Calculated properties

We ran vdW-DF-cx on monoclinic Cl1 Se1 Ta1 (C2/m) and found that its energy of exfoliation is 18.8 meV Å⁻².

We ran r2SCAN+rVV10 on monoclinic Cr1 Se4 U1 (P2/m) and found that its energy of exfoliation is 18.5 meV Å⁻².

When trigonal Cl3 I4 Nb3 Te1 (P3m1) is calculated with r2SCAN+rVV10, the energy of exfoliation is 14.6 meV Å⁻², the exfoliation energy E<sub>exf</sub> is 64 meV per atom, the work function difference ΔΦ between the two faces of the monolayer is 0.11 eV and the layer thickness z<sub>max</sub> − z<sub>min</sub> from atomic coordinates is 3.71 Å.

When monoclinic ordered HfSe<sub>1.5</sub>S<sub>1.5</sub> (Pm) is calculated with r2SCAN+D4, the energy of exfoliation is 15.3 meV Å⁻², the monolayer ionization potential is 5.503 eV, the areal magnetization of an isolated monolayer is 0 μB per nm², the computed minimum vertical gap of the isolated monolayer minus its band gap is 0.00 eV and the computed band gap increase from bulk to freestanding monolayer is 0.10 eV.